{"formula": "NbS2Cl2", "sg": "C2/m, No. 12", "xc": "r2SCAN+rVV10", "vibrational contribution to the entropy at 50 K [J/(mol K)]": 11.0, "vibrational contribution to the entropy at 100 K [J/(mol K)]": 37.0, "vibrational contribution to the entropy at 200 K [J/(mol K)]": 91.0, "vibrational contribution to the entropy at 298 K [J/(mol K)]": 132.0, "vibrational contribution to the entropy at 600 K [J/(mol K)]": 213.0, "vibrational contribution to the entropy at 1000 K [J/(mol K)]": 275.0}
{"formula": "CaPtSi3", "sg": "I4mm, No. 107", "xc": "r2SCAN", "vibrational contribution to the entropy at 50 K [J/(mol K)]": 11.0, "vibrational contribution to the entropy at 100 K [J/(mol K)]": 40.5, "vibrational contribution to the entropy at 200 K [J/(mol K)]": 98.0, "vibrational contribution to the entropy at 298 K [J/(mol K)]": 140.5, "vibrational contribution to the entropy at 600 K [J/(mol K)]": 222.5, "vibrational contribution to the entropy at 1000 K [J/(mol K)]": 285.5}
{"formula": "CeMgNi4", "sg": "F-43m, No. 216", "xc": "r2SCAN", "vibrational contribution to the entropy at 50 K [J/(mol K)]": 16.2, "vibrational contribution to the entropy at 100 K [J/(mol K)]": 60.0, "vibrational contribution to the entropy at 200 K [J/(mol K)]": 138.6, "vibrational contribution to the entropy at 298 K [J/(mol K)]": 192.6, "vibrational contribution to the entropy at 600 K [J/(mol K)]": 293.4, "vibrational contribution to the entropy at 1000 K [J/(mol K)]": 369.0}
{"formula": "LiSr2(CN2)I3", "sg": "Fd-3m, No. 227", "xc": "r2SCAN", "vibrational contribution to the entropy at 50 K [J/(mol K)]": 56.7, "vibrational contribution to the entropy at 100 K [J/(mol K)]": 135.0, "vibrational contribution to the entropy at 200 K [J/(mol K)]": 245.7, "vibrational contribution to the entropy at 298 K [J/(mol K)]": 318.6, "vibrational contribution to the entropy at 600 K [J/(mol K)]": 459.0, "vibrational contribution to the entropy at 1000 K [J/(mol K)]": 567.0}
{"formula": "YCu3S3", "sg": "P-31m", "xc": "r2SCAN", "vibrational contribution to the entropy at 50 K [J/(mol K)]": 28.0, "vibrational contribution to the entropy at 100 K [J/(mol K)]": 83.3, "vibrational contribution to the entropy at 200 K [J/(mol K)]": 173.6, "vibrational contribution to the entropy at 298 K [J/(mol K)]": 235.9, "vibrational contribution to the entropy at 600 K [J/(mol K)]": 353.5, "vibrational contribution to the entropy at 1000 K [J/(mol K)]": 441.7}
{"formula": "Na(H3PO4)(HSO4)", "sg": "P21, No. 4", "xc": "r2SCAN+rVV10", "vibrational contribution to the entropy at 50 K [J/(mol K)]": 22, "vibrational contribution to the entropy at 100 K [J/(mol K)]": 70, "vibrational contribution to the entropy at 200 K [J/(mol K)]": 154, "vibrational contribution to the entropy at 298 K [J/(mol K)]": 224, "vibrational contribution to the entropy at 600 K [J/(mol K)]": 393, "vibrational contribution to the entropy at 1000 K [J/(mol K)]": 548}
{"formula": "E-type Ho2Si2O7", "sg": "Pnma, No. 62", "xc": "r2SCAN", "vibrational contribution to the entropy at 50 K [J/(mol K)]": 13, "vibrational contribution to the entropy at 100 K [J/(mol K)]": 48, "vibrational contribution to the entropy at 200 K [J/(mol K)]": 126, "vibrational contribution to the entropy at 298 K [J/(mol K)]": 194, "vibrational contribution to the entropy at 600 K [J/(mol K)]": 345, "vibrational contribution to the entropy at 1000 K [J/(mol K)]": 475}
{"formula": "Sr3Ga4O9", "sg": "P-1, No. 2", "xc": "r2SCAN", "vibrational contribution to the entropy at 50 K [J/(mol K)]": 30, "vibrational contribution to the entropy at 100 K [J/(mol K)]": 104, "vibrational contribution to the entropy at 200 K [J/(mol K)]": 246, "vibrational contribution to the entropy at 298 K [J/(mol K)]": 360, "vibrational contribution to the entropy at 600 K [J/(mol K)]": 602, "vibrational contribution to the entropy at 1000 K [J/(mol K)]": 797}
{"formula": "LaMg2NbN4", "sg": "Pmn21, No. 31", "xc": "r2SCAN", "vibrational contribution to the entropy at 50 K [J/(mol K)]": 11.2, "vibrational contribution to the entropy at 100 K [J/(mol K)]": 36.8, "vibrational contribution to the entropy at 200 K [J/(mol K)]": 97.6, "vibrational contribution to the entropy at 298 K [J/(mol K)]": 151.2, "vibrational contribution to the entropy at 600 K [J/(mol K)]": 270.4, "vibrational contribution to the entropy at 1000 K [J/(mol K)]": 367.2}
{"formula": "CaCoGe2O6", "sg": "C2/c, No. 15", "xc": "r2SCAN+U", "vibrational contribution to the entropy at 50 K [J/(mol K)]": 9, "vibrational contribution to the entropy at 100 K [J/(mol K)]": 43, "vibrational contribution to the entropy at 200 K [J/(mol K)]": 121, "vibrational contribution to the entropy at 298 K [J/(mol K)]": 188, "vibrational contribution to the entropy at 600 K [J/(mol K)]": 335, "vibrational contribution to the entropy at 1000 K [J/(mol K)]": 456}
{"formula": "K2ZnTe2", "sg": "Ibam", "xc": "r2SCAN+rVV10", "vibrational contribution to the entropy at 50 K [J/(mol K)]": 41.0, "vibrational contribution to the entropy at 100 K [J/(mol K)]": 100.5, "vibrational contribution to the entropy at 200 K [J/(mol K)]": 178.0, "vibrational contribution to the entropy at 298 K [J/(mol K)]": 226.0, "vibrational contribution to the entropy at 600 K [J/(mol K)]": 312.0, "vibrational contribution to the entropy at 1000 K [J/(mol K)]": 375.5}
{"formula": "RbTi2(PO4)3", "sg": "R-3c", "xc": "r2SCAN", "vibrational contribution to the entropy at 50 K [J/(mol K)]": 27, "vibrational contribution to the entropy at 100 K [J/(mol K)]": 83, "vibrational contribution to the entropy at 200 K [J/(mol K)]": 203, "vibrational contribution to the entropy at 298 K [J/(mol K)]": 308, "vibrational contribution to the entropy at 600 K [J/(mol K)]": 551, "vibrational contribution to the entropy at 1000 K [J/(mol K)]": 760}
{"formula": "Sr4Fe4O11", "sg": "Cmmm, No. 65", "xc": "r2SCAN+U", "vibrational contribution to the entropy at 50 K [J/(mol K)]": 23, "vibrational contribution to the entropy at 100 K [J/(mol K)]": 103, "vibrational contribution to the entropy at 200 K [J/(mol K)]": 274, "vibrational contribution to the entropy at 298 K [J/(mol K)]": 416, "vibrational contribution to the entropy at 600 K [J/(mol K)]": 712, "vibrational contribution to the entropy at 1000 K [J/(mol K)]": 946}
{"formula": "Sc4ZrN4", "sg": "I4/m", "xc": "r2SCAN", "vibrational contribution to the entropy at 50 K [J/(mol K)]": 3.6, "vibrational contribution to the entropy at 100 K [J/(mol K)]": 24.3, "vibrational contribution to the entropy at 200 K [J/(mol K)]": 90.0, "vibrational contribution to the entropy at 298 K [J/(mol K)]": 153.0, "vibrational contribution to the entropy at 600 K [J/(mol K)]": 290.7, "vibrational contribution to the entropy at 1000 K [J/(mol K)]": 400.5}
{"formula": "spinel CdCr2S4", "sg": "Fd-3m, No. 227", "xc": "r2SCAN", "vibrational contribution to the entropy at 50 K [J/(mol K)]": 13.3, "vibrational contribution to the entropy at 100 K [J/(mol K)]": 48.3, "vibrational contribution to the entropy at 200 K [J/(mol K)]": 123.2, "vibrational contribution to the entropy at 298 K [J/(mol K)]": 181.3, "vibrational contribution to the entropy at 600 K [J/(mol K)]": 295.4, "vibrational contribution to the entropy at 1000 K [J/(mol K)]": 382.9}
{"formula": "SrMn3(PO4)3", "sg": "Imma, No. 74", "xc": "r2SCAN+U", "vibrational contribution to the entropy at 50 K [J/(mol K)]": 19, "vibrational contribution to the entropy at 100 K [J/(mol K)]": 82, "vibrational contribution to the entropy at 200 K [J/(mol K)]": 217, "vibrational contribution to the entropy at 298 K [J/(mol K)]": 332, "vibrational contribution to the entropy at 600 K [J/(mol K)]": 593, "vibrational contribution to the entropy at 1000 K [J/(mol K)]": 815}